Simulation summary

SSc2Se2 in C2/m, #12, conduction-band electrons by r2SCAN with spin–orbit coupling (remark: The undoped crystal's own electrons and holes change the coefficient by 10 μV/K or more up to 10¹⁸ per cm³ at 900 K, and the second set's often at heavier doping and lower temperature too. Those values hang on the gap, and on giving electrons and holes the same relaxation time. r2SCAN usually makes a gap too narrow. HSE06 gives these bands a gap of 1.41 eV) => Seebeck coefficient (1e+18 cm⁻³ doping, 300 K) -520 uV/K, Seebeck coefficient (1e+19 cm⁻³ doping, 300 K) -324 uV/K, Seebeck coefficient (1e+20 cm⁻³ doping, 300 K) -148 uV/K, Seebeck coefficient (1e+21 cm⁻³ doping, 300 K) -34 uV/K
Cs3F3H12N4 in I-43d, #220, holes in the valence band by r2SCAN with spin–orbit coupling (remark: The holes are so heavy that they may hop rather than move in bands, which the calculation assumes) => Seebeck coefficient (1e+18 cm⁻³ doping, 300 K) 755 uV/K, Seebeck coefficient (1e+19 cm⁻³ doping, 300 K) 557 uV/K, Seebeck coefficient (1e+20 cm⁻³ doping, 300 K) 359 uV/K, Seebeck coefficient (1e+21 cm⁻³ doping, 300 K) 167 uV/K
Ge3SnTe4 in R3m, #160, holes in the valence band by HSE06 with spin–orbit coupling => Seebeck coefficient (1e+18 cm⁻³ doping, 300 K) 204 uV/K, Seebeck coefficient (1e+19 cm⁻³ doping, 300 K) 80 uV/K, Seebeck coefficient (1e+20 cm⁻³ doping, 300 K) 90 uV/K
Be3ClLi4O12P3 in P-43n, #218, conduction-band electrons by r2SCAN with spin–orbit coupling => Seebeck coefficient (1e+18 cm⁻³ doping, 300 K) -418 uV/K, Seebeck coefficient (1e+19 cm⁻³ doping, 300 K) -226 uV/K
GaHgSbTe in R3m, #160, holes in the valence band by r2SCAN with spin–orbit coupling (remark: The undoped crystal's own electrons and holes change the coefficient by 10 μV/K or more up to 10¹⁸ per cm³ at 300 K, up to 10¹⁹ at 600 K and up to 10²⁰ at 900 K, and the second set's often at heavier doping and lower temperature too. Those values, of which some even have their sign reversed, hang on the gap, and on giving electrons and holes the same relaxation time. r2SCAN can close a real gap. HSE06 gives these bands a gap of 0.01 eV) => Seebeck coefficient (1e+18 cm⁻³ doping, 300 K) 39 uV/K, Seebeck coefficient (1e+19 cm⁻³ doping, 300 K) 138 uV/K, Seebeck coefficient (1e+20 cm⁻³ doping, 300 K) 71 uV/K
Bi2IO4Tm in P4/mmm, #123, conduction-band electrons by r2SCAN with spin–orbit coupling => Seebeck coefficient (1e+18 cm⁻³ doping, 300 K) -328 uV/K, Seebeck coefficient (1e+19 cm⁻³ doping, 300 K) -148 uV/K, Seebeck coefficient (1e+20 cm⁻³ doping, 300 K) -41 uV/K
LiBF4 (lithium borofluoride) in P3121, #152, conduction-band electrons by r2SCAN with spin–orbit coupling => Seebeck coefficient (1e+18 cm⁻³ doping, 300 K) -449 uV/K, Seebeck coefficient (1e+19 cm⁻³ doping, 300 K) -255 uV/K, Seebeck coefficient (1e+20 cm⁻³ doping, 300 K) -93 uV/K, Seebeck coefficient (1e+21 cm⁻³ doping, 300 K) -21 uV/K
RbK2PdF5 (rubidium potassium palladium fluoride) in P4/mbm, #127, holes in the valence band by HSE06 with spin–orbit coupling (remark: The holes are so heavy that they may hop rather than move in bands, which the calculation assumes) => Seebeck coefficient (1e+18 cm⁻³ doping, 300 K) 819 uV/K, Seebeck coefficient (1e+19 cm⁻³ doping, 300 K) 620 uV/K, Seebeck coefficient (1e+20 cm⁻³ doping, 300 K) 422 uV/K, Seebeck coefficient (1e+21 cm⁻³ doping, 300 K) 221 uV/K
ZrW2O8 (zirconium tungstate) in P-3m1, #164, conduction-band electrons by r2SCAN with spin–orbit coupling => Seebeck coefficient (1e+18 cm⁻³ doping, 300 K) -515 uV/K, Seebeck coefficient (1e+19 cm⁻³ doping, 300 K) -320 uV/K, Seebeck coefficient (1e+20 cm⁻³ doping, 300 K) -150 uV/K, Seebeck coefficient (1e+21 cm⁻³ doping, 300 K) -60 uV/K
Cu2Se2TeZr in C2/m, #12, conduction-band electrons by r2SCAN with spin–orbit coupling (remark: The undoped crystal's own electrons and holes change the coefficient by 10 μV/K or more up to 10¹⁸ per cm³ at 300 K, up to 10¹⁹ at 600 K and up to 10²⁰ at 900 K, and the second set's often at heavier doping and lower temperature too. Those values, of which some even have their sign reversed, hang on the gap, and on giving electrons and holes the same relaxation time. r2SCAN usually makes a gap too narrow. HSE06 gives these bands a gap of 0.57 eV) => Seebeck coefficient (1e+18 cm⁻³ doping, 300 K) -277 uV/K, Seebeck coefficient (1e+19 cm⁻³ doping, 300 K) -292 uV/K, Seebeck coefficient (1e+20 cm⁻³ doping, 300 K) -124 uV/K, Seebeck coefficient (1e+21 cm⁻³ doping, 300 K) -10 uV/K
InAl2As3 (indium aluminum arsenide) in Cc, #9, conduction-band electrons by HSE06 with spin–orbit coupling => Seebeck coefficient (1e+18 cm⁻³ doping, 300 K) -374 uV/K, Seebeck coefficient (1e+19 cm⁻³ doping, 300 K) -220 uV/K, Seebeck coefficient (1e+20 cm⁻³ doping, 300 K) -102 uV/K, Seebeck coefficient (1e+21 cm⁻³ doping, 300 K) -43 uV/K
Bi2O2Te in I4/mmm, electrons by r2SCAN with spin–orbit coupling (remark: The undoped crystal's own electrons and holes change the coefficient by 10 μV/K or more up to 10¹⁹ per cm³ at 300 K, up to 10²⁰ at 600 K and up to 10²⁰ at 900 K, and the second set's often at heavier doping and lower temperature too. Those values, of which some even have their sign reversed, hang on the overlap, and on giving electrons and holes the same relaxation time. r2SCAN can close a real gap. HSE06 gives these bands a gap of 0.05 eV) => Seebeck coefficient (1e+18 cm⁻³ doping, 300 K) 17 uV/K, Seebeck coefficient (1e+19 cm⁻³ doping, 300 K) 6 uV/K, Seebeck coefficient (1e+20 cm⁻³ doping, 300 K) -58 uV/K, Seebeck coefficient (1e+21 cm⁻³ doping, 300 K) -22 uV/K
Ba3SnO4 (barium tin oxide) in Pmn21, #31, conduction-band electrons by r2SCAN with spin–orbit coupling => Seebeck coefficient (1e+18 cm⁻³ doping, 300 K) -539 uV/K, Seebeck coefficient (1e+19 cm⁻³ doping, 300 K) -344 uV/K, Seebeck coefficient (1e+20 cm⁻³ doping, 300 K) -172 uV/K, Seebeck coefficient (1e+21 cm⁻³ doping, 300 K) -61 uV/K
Ag6MgF8 (silver magnesium fluoride) in R-3, #148, conduction-band electrons by HSE06 with spin–orbit coupling => Seebeck coefficient (1e+18 cm⁻³ doping, 300 K) -406 uV/K, Seebeck coefficient (1e+19 cm⁻³ doping, 300 K) -215 uV/K, Seebeck coefficient (1e+20 cm⁻³ doping, 300 K) -69 uV/K
SrMgP2O7 in P21/c, holes by r2SCAN with spin–orbit coupling (remark: The holes are so heavy that they may hop rather than move in bands, which the calculation assumes) => Seebeck coefficient (1e+18 cm⁻³ doping, 300 K) 770 uV/K, Seebeck coefficient (1e+19 cm⁻³ doping, 300 K) 571 uV/K, Seebeck coefficient (1e+20 cm⁻³ doping, 300 K) 373 uV/K, Seebeck coefficient (1e+21 cm⁻³ doping, 300 K) 175 uV/K
Ag2AsO6V in P-1, #2, conduction-band electrons by HSE06 with spin–orbit coupling => Seebeck coefficient (1e+18 cm⁻³ doping, 300 K) -701 uV/K, Seebeck coefficient (1e+19 cm⁻³ doping, 300 K) -503 uV/K, Seebeck coefficient (1e+20 cm⁻³ doping, 300 K) -305 uV/K, Seebeck coefficient (1e+21 cm⁻³ doping, 300 K) -110 uV/K